First-principles data

We ran r2SCAN+rVV10 on BaAu2SiSe3S in #1 and found that its energy above the convex hull is 46 meV atom⁻¹, its atomisation energy per atom is 4.11 eV/atom, its mass per unit volume is 6.55 g/cm^3 and its ΔE_f with SOC is -0.861 eV/atom. When Ag3RhF6 in #69 is calculated with DFT (r2SCAN), the energy above the convex hull is 60 meV atom⁻¹, the atomisation energy per atom is 3.34 eV/atom and the mass per unit volume is 5.95 g/cm^3. When HfZr2Ni4Bi4 in #121 is calculated with DFT (r2SCAN), the energy above the convex hull is 0.0 meV atom⁻¹, the atomisation energy per atom is 4.55 eV/atom, the mass per unit volume is 10.14 g/cm^3 and the ΔE_f with SOC is -0.373 eV/atom. We ran DFT (r2SCAN) on AgGeIO6 in P-31c and found that its energy above the convex hull is 50 meV atom⁻¹, its atomisation energy per atom is 3.52 eV/atom, its mass per unit volume is 5.78 g/cm^3 and its ΔE_f with SOC is -0.725 eV/atom. We ran r2SCAN+U on Co3V(PO4)4 in #6 and found that its energy above the convex hull is 78 meV atom⁻¹ and its mass per unit volume is 3.75 g/cm^3. When ordered Ba0.5Sr0.5AgH3 in #15 is calculated with DFT (r2SCAN), the energy above the convex hull is 62 meV atom⁻¹, the atomisation energy per atom is 2.69 eV/atom and the mass per unit volume is 4.79 g/cm^3. We ran r2SCAN+rVV10 on CH5N7O3 in #15 and found that its energy above the convex hull is 483 meV atom⁻¹, its atomisation energy per atom is 3.98 eV/atom and its mass per unit volume is 1.85 g/cm^3. When HgCdSe2 in P3m1 is calculated with r2SCAN+rVV10, the energy above the convex hull is 18 meV atom⁻¹, the atomisation energy per atom is 2.34 eV/atom, the mass per unit volume is 6.81 g/cm^3 and the ΔE_f with SOC is -0.477 eV/atom. When delafossite CuTaN2 in R-3m is calculated with DFT (r2SCAN), the energy above the convex hull is 149 meV atom⁻¹, the atomisation energy per atom is 6.06 eV/atom, the mass per unit volume is 9.15 g/cm^3 and the ΔE_f with SOC is -0.698 eV/atom. We ran r2SCAN+rVV10 on KMnPuSe3 in #63 and found that its energy above the convex hull is 20 meV atom⁻¹, its atomisation energy per atom is 4.21 eV/atom, its mass per unit volume is 5.63 g/cm^3 and its ΔE_f with SOC is -1.500 eV/atom. When Na2Si3P3 in #12 is calculated with DFT (r2SCAN), the energy above the convex hull is 0.0 meV atom⁻¹, the atomisation energy per atom is 3.67 eV/atom and the mass per unit volume is 2.17 g/cm^3. When Fr2KCmF6 in #87 is calculated with DFT (r2SCAN), the energy above the convex hull is 0.0 meV atom⁻¹, the mass per unit volume is 6.23 g/cm^3, the total magnetic moment is 7 μB per formula unit and the ΔE_f with SOC is -3.426 eV/atom. We ran r2SCAN+rVV10 on NaCuInCl6 in #5 and found that its energy above the convex hull is 19 meV atom⁻¹, its atomisation energy per atom is 3.13 eV/atom and its mass per unit volume is 3.25 g/cm^3. When RbMgZnCl5 in #15 is calculated with r2SCAN+rVV10, the energy above the convex hull is 17 meV atom⁻¹, the atomisation energy per atom is 3.32 eV/atom and the mass per unit volume is 2.83 g/cm^3. When HfS2 (P-3m1) is measured, the density is 6.03 g/cm³. We ran r2SCAN+rVV10 on hafnium disulphide in #166 and found that its energy above the convex hull is 0.0 meV atom⁻¹, its atomisation energy per atom is 6.08 eV/atom, its mass per unit volume is 5.94 g/cm^3 and its ΔE_f with SOC is -1.800 eV/atom. When CdAl2TeO6 in C2/c is calculated with DFT (r2SCAN), the energy above the convex hull is 78 meV atom⁻¹, the atomisation energy per atom is 4.95 eV/atom, the mass per unit volume is 5.10 g/cm^3 and the ΔE_f with SOC is -2.189 eV/atom. When PbHgMnCl6 in P-31c is calculated with r2SCAN+U+rVV10, the energy above the convex hull is 38 meV atom⁻¹, the mass per unit volume is 4.71 g/cm^3 and the ΔE_f with SOC is -1.187 eV/atom. When SrYAgS3 in #12 is calculated with DFT (r2SCAN), the energy above the convex hull is 4 meV atom⁻¹, the atomisation energy per atom is 4.82 eV/atom and the mass per unit volume is 4.52 g/cm^3. We ran r2SCAN+U on ScVSbO6 in #15 and found that its energy above the convex hull is 71 meV atom⁻¹, its mass per unit volume is 5.13 g/cm^3 and its ΔE_f with SOC is -2.529 eV/atom. When Ag2Te2S5 in #46 is calculated with r2SCAN+rVV10, the energy above the convex hull is 60 meV atom⁻¹, the atomisation energy per atom is 2.97 eV/atom, the mass per unit volume is 4.73 g/cm^3 and the ΔE_f with SOC is 0.005 eV/atom. When CuCrZrS4 in #10 is calculated with DFT (r2SCAN), the energy above the convex hull is 75 meV atom⁻¹, the atomisation energy per atom is 4.72 eV/atom and the mass per unit volume is 4.34 g/cm^3. We ran DFT (r2SCAN) on Ca3PbTi4O12 in #6 and found that its energy above the convex hull is 19 meV atom⁻¹, its atomisation energy per atom is 6.30 eV/atom, its mass per unit volume is 5.13 g/cm^3 and its ΔE_f with SOC is -3.186 eV/atom. We ran r2SCAN+rVV10 on SiSF2 in #52 and found that its energy above the convex hull is 44 meV atom⁻¹, its atomisation energy per atom is 4.78 eV/atom and its mass per unit volume is 2.22 g/cm^3. When SrZr(BO3)2 in #148 is calculated with DFT (r2SCAN), the energy above the convex hull is 0.0 meV atom⁻¹, the atomisation energy per atom is 6.86 eV/atom and the mass per unit volume is 4.02 g/cm^3. We ran DFT (r2SCAN) on K3TlF6 in #14 and found that its energy above the convex hull is 0.0 meV atom⁻¹, its atomisation energy per atom is 3.65 eV/atom, its mass per unit volume is 3.95 g/cm^3 and its ΔE_f with SOC is -2.650 eV/atom. When Cs4K2BiP in #187 is calculated with r2SCAN+rVV10, the energy above the convex hull is 25 meV atom⁻¹, the atomisation energy per atom is 1.81 eV/atom, the mass per unit volume is 3.82 g/cm^3 and the ΔE_f with SOC is -0.428 eV/atom. We ran r2SCAN+rVV10 on Na2TmSbSe4 in #10 (remark: 4f levels left out) and found that its energy above the convex hull is 13 meV atom⁻¹, its mass per unit volume is 5.44 g/cm^3 and its ΔE_f with SOC is -1.350 eV/atom. When TlCa2PuBr8 in #10 is calculated with r2SCAN+rVV10, the energy above the convex hull is 67 meV atom⁻¹, the atomisation energy per atom is 3.76 eV/atom, the mass per unit volume is 4.66 g/cm^3 and the ΔE_f with SOC is -1.875 eV/atom. When NaGaP in C2/m is calculated with DFT (r2SCAN), the energy above the convex hull is 0.0 meV atom⁻¹, the atomisation energy per atom is 2.94 eV/atom and the mass per unit volume is 3.21 g/cm^3. We ran r2SCAN+U on Ra2CrNbO6 in #225 and found that its energy above the convex hull is 26 meV atom⁻¹, its mass per unit volume is 8.44 g/cm^3 and its ΔE_f with SOC is -2.983 eV/atom. We ran DFT (r2SCAN) on InGa2AlO6 in C2/c and found that its energy above the convex hull is 38 meV atom⁻¹, its atomisation energy per atom is 5.17 eV/atom and its mass per unit volume is 5.69 g/cm^3. When Na3Tl3PuI8 in #166 is calculated with r2SCAN+U, the energy above the convex hull is 18 meV atom⁻¹ and the mass per unit volume is 5.22 g/cm^3.